Calculated properties

* HfTiSe2Te2 in P-3m1: HSE06+D3(BJ) volume of the unit cell 142.4 Å³, number of formula units Z 1
* ZrTaPt8 in No. 65: MACE-MPA-0 (machine-learned potential) volume of the unit cell 326.7 Å³, number of formula units Z 2, volume per atom 16.33 Å³
* L10 FePd: MACE-MPA-0 (machine-learned potential) volume of the unit cell 28.05 Å³, number of atoms in the cell 2, volume per atom 14.02 Å³
* TaAlF6 in Fm-3m: r2SCAN+SOC volume of the unit cell 764.7 Å³, number of formula units Z 4
* CoNi4 in C2/m: PBEsol volume of the unit cell (10 atoms) 103.8 Å³
* CsPt5SbTe2 in No. 65: r2SCAN volume of the unit cell 434.5 Å³, number of formula units Z 2
* Cs2MnSiSe4 in No. 70: r2SCAN+rVV10 volume of the unit cell 2136 Å³, number of formula units Z 8, volume per atom 33.37 Å³
* cubic vacancy-ordered double perovskite Rb2TeI6: PBE+D3 volume of the unit cell (36 atoms) 1549 Å³
* 1T-HfSe2 in No. 164: PBE+D3(BJ) volume of the unit cell (Z = 1) 72.67 Å³, volume per atom 24.22 Å³
* LuScAl2O6 in No. 164: r2SCAN volume of the unit cell 108.1 Å³, number of atoms in the cell 10
* SrBiO2I in Cmcm: r2SCAN volume of the unit cell (20 atoms) 466.6 Å³
* AgIrCuAl3 in No. 10: PBEsol volume of the unit cell (Z = 1) 100.6 Å³, volume per atom 16.76 Å³